First-principles data

| Crystal | Space group | Functional | Result |
|---|---|---|---|
| KLiBa2(O2)F4 | Cmc21 | r²SCAN+rVV10 | unit cell volume 676.0 Å³; number of formula units Z 4 |
| AlB3P4 | P-43m, no. 215 | DFT-PBE | unit cell volume (8 atoms) 111.5 Å³ |
| Al2CdGeAs4 | I-4, no. 82 | r²SCAN+rVV10 | unit cell volume 380.2 Å³; number of atoms in the cell 16; volume per atom 23.76 Å³ |
| Hg4PbS5 | Imm2, no. 44 | PET-OMat-S (machine-learned potential) | unit cell volume 573.1 Å³; number of atoms in the cell 20 |